DFT results

1. trigonal HfSe2(0001)/monoclinic AlNbO4(20-1) heterostructure: r2SCAN+rVV10 with HSE06 band edges VBO (HfSe2 relative to AlNbO4) 1.06 eV, CBO (HfSe2 relative to AlNbO4) -3.05 eV
2. cubic GaAs(110)/orthorhombic NiFe2O4(100) [spinel (110)] heterostructure: r2SCAN+rVV10 with HSE06 band edges VBO (GaAs relative to NiFe2O4) 1.36 eV, CBO (GaAs relative to NiFe2O4) 0.157 eV
3. P-4m2 AlInP2(100) [zincblende (110)] on I-42d ZnGeAs2(110): r2SCAN+rVV10 with dielectric-dependent hybrid r2SCAN band edges (remark: not checked against measurements) VBO (AlInP2 relative to ZnGeAs2) -0.82 eV, CBO (AlInP2 relative to ZnGeAs2) 0.58 eV
4. Pnma GeSe(001) on Cmc21 Sr2Nb2O7(010): r2SCAN+rVV10 with HSE06 band edges VBO (GeSe relative to Sr2Nb2O7) 3.12 eV, CBO (GeSe relative to Sr2Nb2O7) 0.40 eV
5. P-4m2 AlGaAs2(001) [zincblende (100)] on Fm-3m Na2Se(111): r2SCAN+rVV10 with HSE06 band edges VBO (AlGaAs2 relative to Na2Se) 1.07 eV, CBO (AlGaAs2 relative to Na2Se) -0.13 eV
6. rhombohedral ZnSnF6(01-12)/trigonal Si3N4(10-10) heterostructure: r2SCAN+rVV10 with HSE06 band edges VBO (ZnSnF6 relative to Si3N4) -2.34 eV, CBO (ZnSnF6 relative to Si3N4) -2.16 eV
7. c-BN(110)/cubic GaN(110) heterostructure: r2SCAN+rVV10 with HSE06 band edges VBO (BN relative to GaN) 0.681 eV, CBO (BN relative to GaN) 3.47 eV
8. tetragonal Ga2AsP(001) [zincblende (100)]/SiO2(001) [I-42d] heterostructure: r2SCAN+rVV10 with HSE06 band edges VBO (Ga2AsP relative to SiO2) 4.10 eV, CBO (Ga2AsP relative to SiO2) -1.96 eV
9. rhombohedral MoS2(0001)/rhombohedral InSe(0001) heterostructure: r2SCAN+rVV10 with HSE06 band edges VBO (MoS2 relative to InSe) 0.18 eV, CBO (MoS2 relative to InSe) 0.46 eV
10. trigonal ZrSe2(0001)/rhombohedral Bi2Te2Se(0001) heterostructure: r2SCAN+rVV10 with HSE06 band edges VBO (ZrSe2 relative to Bi2Te2Se) -0.282 eV, CBO (ZrSe2 relative to Bi2Te2Se) 0.267 eV
11. trigonal Si3N4(10-10)/loellingite FeAs2(010) heterostructure: r2SCAN+rVV10 with HSE06 band edges VBO (Si3N4 relative to FeAs2) -1.42 eV, CBO (Si3N4 relative to FeAs2) 3.40 eV
12. cubic CdS(110)/tetragonal ZrO2(100) heterostructure: r2SCAN+rVV10 with HSE06 band edges VBO (CdS relative to ZrO2) 1.66 eV, CBO (CdS relative to ZrO2) -1.92 eV
13. cubic InSb(100)/cubic GeTe(100) heterostructure: r2SCAN+rVV10 with HSE06 band edges VBO (InSb relative to GeTe) -0.131 eV, CBO (InSb relative to GeTe) -0.324 eV
14. Immm RbO(011) on P63/mmc WSe2(0001): r2SCAN+rVV10 with HSE06 band edges VBO (RbO relative to WSe2) 0.378 eV, CBO (RbO relative to WSe2) 2.46 eV
15. orthorhombic SnS(100)/tetragonal PbTiO3(210) heterostructure: r2SCAN+rVV10 with HSE06 band edges VBO (SnS relative to PbTiO3) 0.89 eV, CBO (SnS relative to PbTiO3) -0.74 eV
16. cubic PbSe(111)/monoclinic SrGeO3(10-1) heterostructure: r2SCAN+rVV10 with HSE06 band edges VBO (PbSe relative to SrGeO3) 3.76 eV
17. C2/c Y2SiO5(10-1) on F-43m BeS(111)B: r2SCAN+rVV10 with HSE06 band edges VBO (Y2SiO5 relative to BeS) -3.03 eV, CBO (Y2SiO5 relative to BeS) -0.55 eV
18. cubic CsPbBr3(110)/hexagonal MoSe2(0001) heterostructure: r2SCAN+rVV10 with HSE06 band edges VBO (CsPbBr3 relative to MoSe2) 0.136 eV, CBO (CsPbBr3 relative to MoSe2) -0.244 eV
19. tetragonal Cu2WS4(001)/cubic Ge(110) heterostructure, coincidence cell 2: r2SCAN+rVV10 with HSE06 band edges VBO (Cu2WS4 relative to Ge) -1.73 eV, CBO (Cu2WS4 relative to Ge) -0.103 eV
20. tetragonal CdSiAs2(101)/orthorhombic Rh2S3(100) heterostructure: r2SCAN+rVV10 with HSE06 band edges VBO (CdSiAs2 relative to Rh2S3) 0.266 eV, CBO (CdSiAs2 relative to Rh2S3) 0.575 eV
21. orthorhombic Ba2ZnBi2(010)/cubic SrO(100) heterostructure: r2SCAN+rVV10 with HSE06 band edges VBO (Ba2ZnBi2 relative to SrO) 3.28 eV, CBO (Ba2ZnBi2 relative to SrO) -1.46 eV
22. rock-salt MgO(100)/orthorhombic Sb2Se3(101) heterostructure: r2SCAN+rVV10 with HSE06 band edges VBO (MgO relative to Sb2Se3) -0.298 eV, CBO (MgO relative to Sb2Se3) 5.05 eV
23. tetragonal ZnSiAs2(110)/tetragonal ZnGeP2(110) heterostructure: r2SCAN+rVV10 with HSE06 band edges (remark: not checked against measurements) VBO (ZnSiAs2 relative to ZnGeP2) 0.27 eV, CBO (ZnSiAs2 relative to ZnGeP2) 0.10 eV
24. tetragonal Ga2AsP(001) [zincblende (100)]/tetragonal WO3(001) heterostructure: r2SCAN+rVV10 with HSE06 band edges VBO (Ga2AsP relative to WO3) 2.10 eV, CBO (Ga2AsP relative to WO3) 2.19 eV
25. P-3m1 Mg3Sb2(10-11) on Imma Zn2SnO4(001) [spinel (100)]: r2SCAN+rVV10 with HSE06 band edges VBO (Mg3Sb2 relative to Zn2SnO4) 3.01 eV, CBO (Mg3Sb2 relative to Zn2SnO4) 0.72 eV